Simulation summary

MACE-MPA-0 (machine-learned potential) predicts that PbGeSi (space group No. 8) has a volume of the unit cell (Z = 8) of 663.4 Å³ and a volume per atom of 27.64 Å³.

r²SCAN gives Ba$_{2}$SrCaS$_{4}$ (space group No. 65) a volume of the unit cell of 473.5 Å³ and a number of atoms in the cell of 16.